Calculated properties

Li3Al [Fm-3m] / r²SCAN / cell volume V: 272.4 Å³ / number of formula units Z: 4
Sr2Ir3PtSi4 [P-4m2] / r²SCAN / unit cell volume (Z = 1): 177.2 Å³ / volume per atom: 17.72 Å³